Crystal	Symmetry	Case	Theory	Remark	Result
MgGaF5	C222_1	300 K	DFT-r2SCAN	-	median mean free path Λ of thermal energy carriers 37 nm; median phonon group velocity (heat-carrying modes) 3.1 km s⁻¹; median relaxation time τ of the heat carriers 11 ps
W2O2(PO4)(P2O7)	P-1	-	r²SCAN+U	-	W 5d PDOS per atom integrated over occupied states 3.2; W 5d-band center vs. VBM (occupied states) -5.57 eV; P 3p PDOS per atom integrated over occupied states 1.0; P 3p-band center vs. VBM (occupied states) -7.30 eV; O 2p PDOS per atom integrated over occupied states 4.9; O 2p-band center vs. VBM (occupied states) -4.75 eV
NaMgP	P4/nmm	-	DFT-r2SCAN	-	basal-plane hole effective mass 0.98 m_e; effective hole mass along the crystallographic c axis 2.6 m_e
Cd2VO3(PO4)	P2_1	-	DFT-HSE06	-	theoretical direct band gap 4.67 eV; theoretical band gap with SOC 4.47 eV
TaW7	P4/mmm	-	GFN1-xTB (tight binding)	-	B0 322 GPa
PrIn2Cl5	Pnma	-	r²SCAN+rVV10	-	rms displacement of Cl along the a axis at 298 K 0.160 Å; RMS atomic displacement (Cl, b axis, 298 K) 0.152 Å; rms displacement of Cl along c at 298 K 0.149 Å
Co5Ti	Amm2	-	GAM	doubtful	atomic volume 11.8 A^3/atom
NbO(AsO4)	P4/n	-	DFT-r2SCAN	-	ΔE_hull 0.0 meV per atom; E_coh per atom 5.47 eV per atom; mass per unit volume 4.67 g/cc
FeCo3	Pm-3m	-	DFT-r2SCAN	-	enthalpy of formation -0.01 eV per atom
Zn4In2Ga5	C2/m	-	DFT-r2SCAN	-	ε″ (interband, 3 eV) 10; ε″ (interband, 5 eV) 2.6
PdSiSe3	P42_12	-	rev-vdW-DF2	-	total magnetic moment per atom 0.00 Bohr magnetons per atom
C13H8AgF3N2O3S2	P-1	-	r²SCAN+rVV10	-	Bader volume averaged over Ag sites 22.0 Å³; Bader volume averaged over C sites 9.8 Å³; Bader volume averaged over O sites 17.1 Å³; Bader volume averaged over N sites 13.1 Å³; Bader volume averaged over H sites 6.1 Å³; Bader volume averaged over S sites 13.5 Å³
Mg3Y6Cu2Ni	Cmmm	under biaxial strain of -0.5% in the (010) plane	PET-OMat-S (machine-learned potential)	-	lowest q = 0 optical phonon frequency ν_opt (minus sign if imaginary) 67.50 cm⁻¹
Ti2GaC	R-3m	-	DFT-r2SCAN	-	resistivity–mean free path product along the worst axis 41.5 ×10⁻¹⁶ Ω m²
Lu2Sc2InN5	R3m	-	DFT-r2SCAN	-	lowest q = 0 optical phonon frequency ν_opt (minus sign if imaginary) 78.61 cm⁻¹; isotropic average of the lattice thermal conductivity tensor at 300 K 10.36 W/(m K); κ_lat ⊥ c at 300 K 12.54 W/(m K); direction-averaged lattice contribution to the thermal conductivity at 300 K with every element isotopically pure 10.37 W/(m K)
YHfAl4	F-43m	-	DFT-r2SCAN	-	B0 105 GPa